In the lab, Ag (fcc, Fm-3m) shows a bulk modulus of 103.6 GPa (298 K). Calculations on hcp silver with r²SCAN yield a frequency-pressure slope of the highest phonon mode of 4.4 cm-1/GPa, a Grüneisen parameter γi of the highest-wavenumber mode of 2.80, a lowest Grüneisen parameter among modes from 50 cm-1 upward of 2.2 and a modulus of volume elasticity of 103 GPa.

With r²SCAN, we obtain for CuSeO4·H2O (P-1, #2) a frequency-pressure slope of the highest phonon mode of -4.2 cm-1/GPa, a Grüneisen parameter γi of the highest-wavenumber mode of -0.04, a lowest Grüneisen parameter among modes from 50 cm-1 upward of -0.19 and a modulus of volume elasticity of 35 GPa.

With r²SCAN, we obtain for InGaN2 (Pmc21) a frequency-pressure slope of the highest phonon mode of 5.6 cm-1/GPa, a Grüneisen parameter γi of the highest-wavenumber mode of 1.40, a lowest Grüneisen parameter among modes from 50 cm-1 upward of -0.8 and a modulus of volume elasticity of 165 GPa.

Calculations on Ta4NiP (P4/mcc, #124) with r²SCAN yield a frequency-pressure slope of the highest phonon mode of 3.1 cm-1/GPa, a Grüneisen parameter γi of the highest-wavenumber mode of 1.90, a lowest Grüneisen parameter among modes from 50 cm-1 upward of 1.2 and a modulus of volume elasticity of 235 GPa.